Computed values

Within DFT-r2SCAN, LaGeTaO6 [P312] is found to have a volume of the unit cell (9 atoms) of 119.2 Å³.
Within SCAN, WRhCu4 [F-43m] is found to have a unit-cell volume of 292.2 Å³ and a number of atoms in the cell of 24.
CsPbBr3 [Cmcm] was studied in DFT-r2SCAN, where its volume of the conventional unit cell equals 777.3 Å³ and its number of atoms in the cell equals 20.
CrTaO4 [I41md] was studied in CHGNet 0.3.0 (machine-learned potential), where its unit cell volume (Z = 4) equals 271.6 Å³.
Au3GeS4 [I-42m] was studied in DFT-PBEsol, where its unit cell volume (16 atoms) equals 341.4 Å³.
Y5InN6 [C2/m] was studied in PET-MAD-S 1.6 (machine-learned potential), where its cell volume V (24 atoms) equals 346.3 Å³.
Within r2SCAN+rVV10, RbCd4P2Bi [R-3m] is found to have a volume of the unit cell (hexagonal axes, 24 atoms) of 662.5 Å³.
Within DFT-r2SCAN, Mg3UN4 [P2/c] is found to have a unit cell volume of 185.6 Å³ and a number of atoms in the cell of 16.
Within DFT-r2SCAN, Ba3Rh4Sn4 [I-43m] is found to have a cell volume V (Z = 2) of 563.9 Å³ and a volume per atom of 25.63 Å³.
MgPb2SnSe4 [C2/m] was studied in DFT-r2SCAN, where its cell volume V equals 428.4 Å³ and its number of formula units Z equals 2.
Within r2SCAN+rVV10, Hg4AsSeBr [R3m] is found to have a unit cell volume (hexagonal axes) of 642.4 Å³ and a number of atoms in the cell of 21.
Na2Mo3F20 [P-3] was studied in r2SCAN+U+rVV10, where its cell volume V (25 atoms) equals 359.2 Å³ and its volume per atom equals 14.37 Å³.
Li2CuNbS4 [P31] was studied in DFT-r2SCAN, where its cell volume V equals 595.7 Å³ and its number of formula units Z equals 3.
Within HSE06+D3, Sb2Te2S [R-3m] is found to have a volume of the conventional unit cell (hexagonal axes, 15 atoms) of 413.4 Å³.
Within DFT-r2SCAN, LiSnP [R3m] is found to have a unit cell volume (hexagonal axes) of 422.6 Å³ and a number of formula units Z of 6.
NaV2O4 [C2/c] was studied in vdW-DF-cx, where its unit-cell volume equals 313.0 Å³ and its number of atoms in the cell equals 28.